Simulation summary

NiTa₂S₅ [Cmcm, no. 63], neutral vacant S site (VS), at (0, 0.35, 0.05), Wyckoff 8f, μ_S at the S-rich limit / r2SCAN+rVV10 / unrelaxed defect formation energy: 3.49 eV
ZrScAgS₄ [Imma, no. 74], at a temperature of 300 K / DFT-r2SCAN / third-order anharmonic force in classically sampled thermal configurations as a percent of the harmonic force: 21 / 100 × τ_4ph⁻¹/τ_total⁻¹ for heat-carrying modes: 10 / wave-like tunneling share of κ_L in percent: 11
Bi₂SrS₄ [R3m, no. 160], R3m chemical order, 10% hetero-pairs / optB86b-vdW (remark: doubtful: it includes the strain energy of another functional's geometry) / E − E(R-3m order, 40% unlike pairs): 102.9 meV atom⁻¹
beta-HgCu₂I₄ / r2SCAN+rVV10 / nearest-neighbour Cu–I distance: 2.60 angstrom / nearest-neighbour Hg–I distance: 2.83 angstrom
SnAl₃Ag₁₂ [P4/mmm, no. 123] / DFT-r2SCAN / Sn 5p electron count per atom (filled states): 3.1 / mean energy of the filled tin 5p states measured from the Fermi level: -3.33 eV
La₄ON₃ [Cmmm, no. 65] / DFT-r2SCAN / color coordinate L*: 46 / color coordinate a*: -3 / yellowness (b*): -7 / CIELAB chroma C*: 8
BaRhS₂O₈ [P-1, no. 2] / DFT-HSE06 / maximum absolute site-projected moment within Rh spheres: 0.70 Bohr magnetons
TiNb2Sn [P42/mmc] / DFT-r2SCAN / net spin moment: 0.32 μB per atom
Hf3TiCN3 [Pmm2] / DFT-PBEsol / frequency of the lowest Γ-point optical mode (negative values denote imaginary frequencies): 117.8 cm⁻¹ / λ_ep: 0.554 / electron mean free path (EMFP) at room temperature: 6.118 nm
Ta₃Ge₅As [C2, no. 5] / r2SCAN+SOC / formation enthalpy: -0.18 eV/atom
TiGa₂F₆ [P-3m1, no. 164] / r2SCAN+U+rVV10 / volume: 16.6 Å3/atom
C3H14N2O11S2U [P-1] / r2SCAN+rVV10 / E_hull: 71 meV atom⁻¹ / cohesive energy per atom: 4.41 eV/atom / mass density: 3.12 g/cm3 / energy of formation including the spin-orbit interaction: -1.115 eV/atom
Cu₃La₃As₄ [I-43d, no. 220] / DFT-r2SCAN / electron effective mass m_n* (density of states): 0.60 m0 / effective conduction band density of states (300 K): 1.2e+19 per cm³ / energy separation to the next conduction band: 0.00 eV / effective mass of holes: 0.88 m0 / hole DOS effective mass: 2.1 m0 / N_V (300 K): 7.9e+19 per cm³
junction between Ga0.5Al0.5As and GaSb0.125As0.875 on a (001) GaSb0.125As0.875 substrate / HSE06 + SOC / CBO (GaSb0.125As0.875 relative to Ga0.5Al0.5As): -0.463 eV / VBO (Ga0.5Al0.5As relative to GaSb0.125As0.875): -0.424 eV / calculated bandgap of Ga0.5Al0.5As: 1.88 eV / calculated bandgap of GaSb0.125As0.875: 0.993 eV
AuPtBa₄ [P4/mmm, no. 123] / DFT-r2SCAN / ε_2 at 3 eV excluding the intraband (Drude) term: 3.5 / ε_2 at 5 eV excluding the intraband (Drude) term: 5.5
PaSc₂Rb₂Te₆ [C2/m, no. 12] / r2SCAN+rVV10 / spin splitting between the valence band edges: 0.76 eV / absolute difference between majority- and minority-spin CBM energies: 0.08 eV